Simulation summary

formula & symmetry & functional & result \\
\hline
SrZnAsO & P-3m1 & r²SCAN & heat capacity at constant volume (50 K) 23.6 J/(mol K); heat capacity at constant volume (100 K) 54.8 J/(mol K); heat capacity at constant volume (200 K) 82.0 J/(mol K); heat capacity at constant volume (298 K) 90.8 J/(mol K); heat capacity at constant volume (600 K) 97.2 J/(mol K); heat capacity at constant volume (1000 K) 98.8 J/(mol K) \\
ScTaPt2 & Amm2 & r²SCAN & convex hull distance ΔE_hull 64 meV atom⁻¹; cohesive energy 6.78 eV atom⁻¹; DOS at E_F 0.63 per eV per atom; unrenormalized Sommerfeld coefficient γ_0 6.00 mJ/(mol K²); density ρ 14.9 g/cm3; formation energy per atom including spin-orbit coupling -0.935 eV atom⁻¹ \\
SrLa2MgRu intermetallic & P4/mmm, tetragonal & r²SCAN & convex hull distance ΔE_hull 78 meV atom⁻¹; cohesive energy 3.68 eV atom⁻¹; DOS at E_F 0.64 per eV per atom; unrenormalized Sommerfeld coefficient γ_0 7.55 mJ/(mol K²); density ρ 4.90 g/cm3 \\
nickel gold phosphide Ni3AuP8 & R-3, rhombohedral & r²SCAN & convex hull distance ΔE_hull 52 meV atom⁻¹; cohesive energy 4.02 eV atom⁻¹; DOS at E_F 0.30 per eV per atom; unrenormalized Sommerfeld coefficient γ_0 8.4 mJ/(mol K²); density ρ 5.99 g/cm3; formation energy per atom including spin-orbit coupling -0.321 eV atom⁻¹ \\